Simulation summary

* β-silicon nitride, Si_N–V_N: HSE06 hybrid DFT (remark: Si_N–v_N(-4) may not be converged; at or just beyond a band edge in HSE06) charge-state transition level (4-/3-) referenced to the VBM 5.84 eV, charge-state transition level (4-/3-) under the CBM -0.06 eV
* Y8As3TeSe4 (R-3m): r²SCAN+rVV10 Im ε_inter at ħω = 0.5 eV 30, Im ε_inter at ħω = 0.75 eV 22, Im ε_inter at ħω = 1 eV 8.9, Im ε_inter at ħω = 1.25 eV 4.0, Im ε_inter at ħω = 1.5 eV 2.6, Im ε_inter at ħω = 2 eV 1.6
* Cr3(P2O7)2 (P-1): r²SCAN+U mass per unit volume 3.54 g/cc, formation energy with respect to competing phases 6 meV/atom
* Al(111) (Fm-3m)/NbSe2(0001) (P6_3/mmc): r²SCAN+rVV10 ideal work of separation 0.985 J/m^2, shortest nearest-neighbour distance across the interface 2.54 Å, contact potential difference (CPD) -1.59 eV
* IrSn3 (Cmce): r2SCAN meta-GGA magnetic moment per atom 0.00 μ_B/atom
* ZnWS4 (C2/c): rVV10 ΔHf -0.52 eV/atom
* Ca3Ir4Ga4 (I-43m): r2SCAN meta-GGA reflectance at 450 nm 44 %, reflectance at 550 nm 45 %, reflectance at 633 nm 45 %, reflectance at 650 nm 52 %
* CaNiSi2(100) (Cmcm), CaNiSi2 termination above CaNiSi2: r2SCAN meta-GGA WF 3.62 eV
* La3Pd20Si6 (Fm-3m): r2SCAN meta-GGA g(EF) 0.38 per eV per atom
* ZnS2O7 (zinc disulfate) (P-1): r2SCAN meta-GGA volume per atom 13.2 Å3/atom
* Ag8Cr3O12I2 (P6_3/m): r2SCAN meta-GGA ΔHf -1.05 eV/atom
* Sr4LaIr (I4/m): r2SCAN meta-GGA magnetic moment per atom 0.00 μ_B/atom
* TiV4Al (Cmmm): r2SCAN meta-GGA (remark: metallic, and in good metals electrons carry most of the heat) bulk-to-shear modulus ratio 1.77, P-wave velocity VP 6.54 km s⁻¹, shear wave velocity 3.71 km s⁻¹, vm 4.13 km s⁻¹, Debye characteristic temperature 500 K, κ_min 1.3 W m⁻¹ K⁻¹
* Ca2LaNbO6 (Pc), La_Ca center, 2a position (0, 0.19, 0), optimal growth conditions for forming this defect: r²SCAN with HSE06 band edges (remark: further charges may be stable) energy of defect formation with the Fermi level at the gap centre -1.47 eV
* RuRh2In3 (I4/mmm): DFT (PBEsol) theoretical electronic band gap 0.00 eV
* La3Ru4Si12 (Cmce): r2SCAN meta-GGA ΔHf -0.61 eV/atom